Within r²SCAN with HSE06's shift, non-crystalline Sb$_{33}$Te$_{52}$Se$_{15}$ (at.%) (remark: a learned potential made the glass; this method failed a lab check: Tauc gap, between like materials) is found to have a computed band gap energy by the Tauc method of 0.714 eV. monoclinic C$_{10}$H$_{8}$CaCuO$_{11}$ [C2/c] was studied in r²SCAN+rVV10 shifted to the HSE06 gap, where its direct absorption onset at α = 1 μm⁻¹ equals 4.06 eV, its computed absorption onset relative to the band gap equals 0.04 eV, its direct absorption onset at α = 10 μm⁻¹ equals 5.34 eV, its absorption coefficient at 589 nm from direct transitions equals 0.00 per μm and its limiting efficiency of a 0.5-micrometre-thick solar cell based on the direct absorption spectrum equals 0.0 %. Within r²SCAN+rVV10 with HSE06 band edges, Al on Mg's site in chalcopyrite MgSnAs2 [I-42d] is found to have a trap level E$_{t}$ − E$_{v}$ (0/+) of 1.28 eV and a trap depth E$_{c}$ − E$_{t}$ (0/+) of 0.01 eV. trigonal molybdenum chromium carbide (MoCr$_{3}$C$_{2}$) [P$\bar{3}$m1] (double counting: fixed, bands: r2scan, kelvin: 600) was studied in r²SCAN+DMFT at 600 K with a fixed double counting, where its magnetic-ion contribution to the states at the poorer edge of the DMFT gap (0 if there is no gap or a wide band sets it) equals 0.00 %. orthorhombic intermetallic Sr$_{3}$In$_{2}$Sn [Cmmm] was studied in r2SCAN meta-GGA, where its heat of formation equals -0.59 eV per atom. Within r²SCAN+rVV10, HoYSe2Br2 [Pmm2] is found to have an in-plane electron mass of 0.98 mₑ, an electron effective mass for density of states calculations of 1.6 mₑ, a conduction-band effective DOS at 300 K of 4.9e+19 per cm³, an energy difference between the first and second conduction bands of 0.04 eV, an effective hole mass of 0.79 mₑ and an in-plane hole mass of 0.53 mₑ. monoclinic manganese niobium oxide (MnNb$_{3}$O$_{8}$) [Cm] was studied in r²SCAN+U, where its bulk modulus K equals 165 GPa. CsTl5Br6 [C2/m] was studied in r²SCAN+rVV10, where its mean Bader basin volume V$_{Bader}$ of Cs equals 38.6 Å³, its mean Bader basin volume V$_{Bader}$ of Tl equals 33.6 Å³ and its mean Bader basin volume V$_{Bader}$ of Br equals 40.5 Å³. Within r2SCAN meta-GGA, tetragonal lead vanadium oxide (Pb$_{2}$VO$_{4}$) [I4/mmm] is found to have a magnetization M of 0.14 Bohr magnetons per atom. hexagonal neodymium indium telluride (Nd$_{10}$In$_{3}$Te$_{3}$) [P$\bar{6}$2m] was studied in r2SCAN meta-GGA, where its theoretical density equals 7.18 g/cm^3, its energy relative to the most stable decomposition products equals 21 meV atom⁻¹ and its density of states at the Fermi energy equals 0.71 per eV per atom. Be12GeSi8B3C9N3 [P63cm] was studied in r2SCAN meta-GGA, where its volume equals 8.8 A^3/atom. tetragonal ordered SnCdS$_{1.5}$Te$_{0.5}$ [P4mm] was studied in SCAN, where its electronic DOS in a window of about ±0.2 eV centered on the Fermi energy equals 0.075 states/eV per atom. Within r²SCAN+U shifted to the HSE06 gap, trigonal sodium lithium tungsten chloride (NaLiWCl$_{6}$) [P$\bar{3}$1c] is found to have a computed absorption onset relative to the band gap of 0.13 eV, a direct absorption onset at α = 10 μm⁻¹ of 3.13 eV, an absorption coefficient at 589 nm from direct transitions of 0.00 per μm and a limiting efficiency of a 0.5-micrometre-thick solar cell based on the direct absorption spectrum of 12.2 %. Within r2SCAN meta-GGA, the neutral O vacancy (Vac$_{\mathrm{O}}$) in rhombohedral Na$_{3}$VO$_{3}$S [R3c] (μ_O at the O-rich limit) is found to have an unrelaxed defect formation energy of 5.72 eV and a net moment change of 0.0 μB. orthorhombic CrSeI [Cmcm] was studied in r²SCAN with spin–orbit coupling, where its chromium orbital moment m$_{orb}$ for S ∥ a equals 0.010 μB, its orbital moment μ$_{L}$ of Cr for b-axis magnetisation equals 0.014 μB and its orbital moment μ$_{L}$ of Se for b-axis magnetisation equals 0.005 μB. Within r2SCAN meta-GGA, MgSiAsP [Cc] is found to have a Mg RMS displacement per axis at 0 K of 0.061 Å, a Si RMS displacement per axis at 0 K of 0.049 Å, an As RMS displacement per axis at 0 K of 0.043 Å and a P RMS displacement per axis at 0 K of 0.050 Å.